Nb4Zn5 (I4/mmm) / r2SCAN meta-GGA / mean Bader basin volume (Nb): 16.6 Å³ / mean Bader basin volume (Zn): 15.6 Å³
wurtzite GaN (P63mc), vacancy of Ga next to a vacancy of N / r2SCAN meta-GGA (remark: a lower state of v_Ga–v_N(+2) may be missing) / transition level above valence band (+3/+2): -0.50 eV / transition level above valence band (+2/+1): 0.35 eV
triclinic Bi1 In1 Nb1 Te5 (P1) / r2SCAN+rVV10 / density: 6.60 g/cm³ / energy above competing phases: 34 meV/atom / cohesive energy: 3.45 eV/atom
UIrPt4 (F-43m) / r2SCAN meta-GGA / mean Bader charge (U): 1.89 e / mean Bader charge (Ir): -0.32 e / mean Bader charge (Pt): -0.39 e